Calculations on MnAu2F8 (P21/c, no. 14) with r2SCAN+U yield a modulus of elasticity in shear of 12.0 GPa, an E of 30.4 GPa, a Poisson ratio of 0.27, a ρ_calc of 6.15 g/cm³, a bulk modulus (K) of 21.3 GPa and a universal anisotropic index of 1.5. With r2SCAN+U, we obtain for Bi11Co2O20 (P1, no. 1) a modulus of elasticity in shear of 29.6 GPa, an E of 73.1 GPa, a Poisson ratio of 0.23, a ρ_calc of 8.59 g/cm³, a bulk modulus (K) of 45.4 GPa and a universal anisotropic index of 0.55. With r2SCAN meta-GGA, we obtain for LiAgGa2S4 (Pmn21, no. 31) a modulus of elasticity in shear of 22 GPa and an E of 58 GPa. With r2SCAN+rVV10, we obtain for Pb5S2I6 (C2/m, no. 12) a modulus of elasticity in shear of 11.4 GPa, an E of 29.1 GPa, a Poisson ratio of 0.28, a ρ_calc of 6.65 g/cm³, a bulk modulus (K) of 21.5 GPa and a universal anisotropic index of 0.36. In the lab, it shows a density of 6.61 g/cm³ (monoclinic, directly measured density).